Computed values

1. Rh4PtB2 (Ima2): r²SCAN formation energy relative to the convex hull 91 meV/atom, cohesive energy per atom 5.89 eV/atom, N(E$_F$) 0.99 per eV per atom, bare Sommerfeld coefficient 16.38 mJ/(mol K²), ρ$_{calc}$ 12.2 g cm⁻³, ΔH$_f$ (incl. SOC) -0.199 eV/atom